| crystal | space group | method | remark | result |
|---|---|---|---|---|
| As1 La4 O2 | P3̄ | r2SCAN+rVV10 | - | total magnetic moment 0.00 μB per formula unit |
| K2 O12 Ta1 U3 | C2/m | r2SCAN+U | - | net moment 0.00 μB/formula unit |
| strontium selenite (SrSeO₃) | P2₁3 | r2SCAN meta-GGA | - | magnetic moment per formula unit 0.00 μB |
| LiTiTe2 | P-3m1 | DFT (PBE) | - | net moment m per formula unit 0.9 μB |
| sulvanite copper niobium selenide | P4̄3m | r2SCAN meta-GGA | - | net moment per formula unit 0.00 μB |
| Cu1 In3 Sr2 | P3m1 | r2SCAN+rVV10 | - | total magnetic moment 0.00 μB per formula unit |
| Ca1 Ge2 Rh2 | I4/mmm | r2SCAN meta-GGA | - | net moment per formula unit 0.00 μB |
| Ni2 O4 Sn1 | Fd3̄m | r2SCAN+U+rVV10 | - | net moment per formula unit 0.00 μB |
| Fe4AsP | Imma | r2SCAN meta-GGA | not the ground state | magnetic moment 10.76 μB per formula unit |
| lanthanum nickel borocarbide (LaNi₂B₂C) | I4/mmm | r2SCAN meta-GGA | - | total magnetic moment 0.00 μB/formula unit |
| B1 Be3 Nb3 | Fd3̄m | r2SCAN meta-GGA | - | magnetic moment 0.00 μB/formula unit |
| Ni8 Pt1 | I4/mmm | r2SCAN meta-GGA | - | total magnetic moment per formula unit 6.50 μB |
| Br6 Mn1 Pt1 | R3̄ | PBEsol+SOC | not the ground state | magnetic moment 4.98 μB/formula unit |
| CaY14HfON15 | P4mm | r2SCAN+rVV10 | - | total spin moment per formula unit 0.00 μB |
| Ba2ScSbO6 | Fm-3m | r2SCAN meta-GGA | - | magnetic moment per formula unit 0.00 μB |
| KAgTe | P63/mmc | r2SCAN+rVV10 | - | magnetic moment 0.00 μB per formula unit |
| Au1 Rh1 | I4₁/amd | DFT (PBEsol) | another spin order may be lower | magnetic moment 0.89 μB per formula unit |
| Mg1 N4 Sc4 | I4/mmm | r2SCAN meta-GGA | - | net magnetic moment 0.00 μB/formula unit |
| B1 Cr3 | Pm3̄n | r2SCAN meta-GGA | - | net magnetic moment 0.00 μB per formula unit |
| F6 K1 U1 | R3̄ | HISS | another spin order may be lower | magnetic moment per formula unit 1.00 μB |
| O7 Ti2 W1 | P2/c | r2SCAN+rVV10 | - | total spin moment 0.00 μB/formula unit |
| Al1 Ca1 Ga1 Si1 | P3̄m1 | r2SCAN meta-GGA | - | magnetic moment per formula unit 0.00 μB |
| Mg16SnSi7O32 | Cm | r2SCAN0 | - | total magnetic moment 0.00 μB per formula unit |
| MoFe2B4 | Immm | DFT (PBE) | other calculations of this phase find no net moment | net magnetic moment 1.45 μB/formula unit |
| Gd1 Ni1 O2 | C2/m | r2SCAN+U | - | total spin moment per formula unit 0.00 μB |
| Ba2 Ge2 Ni1 P5 | P1̄ | r2SCAN meta-GGA | the magnetic order is undecided | magnetic moment per formula unit 0.04 μB |
| Mn31Si12 | P321 | r2SCAN meta-GGA | - | total spin moment per formula unit 2.43 μB |
| B2 O6 Rh1 Y1 | R3̄ | r2SCAN meta-GGA | - | net moment 0.00 μB/formula unit |
| Bi2 Se4 Sr1 | R3̄m | r2SCAN+rVV10 | - | total spin moment 0.00 μB per formula unit |
| As2O2Cl6 | C2/m | r2SCAN+D4 | - | net moment 0.00 μB/formula unit |
| La13Mn2Ag4 | Immm | r2SCAN meta-GGA | - | magnetic moment per formula unit 0.00 μB |
| Ba5 O15 W4 | P3̄m1 | r2SCAN meta-GGA | the magnetic order is undecided | net magnetic moment 0.27 μB/formula unit |